Calculated properties

With r²SCAN+rVV10, we obtain for Hg₄Cs (I4/mmm) a volume of the conventional unit cell (Z = 2) of 318.7 Å³.

With PBEsol, we obtain for Pd₃CoHf₈ (P4/mmm) a volume of the conventional unit cell of 219.5 Å³, a number of atoms in the cell of 12 and a volume per atom of 18.29 Å³.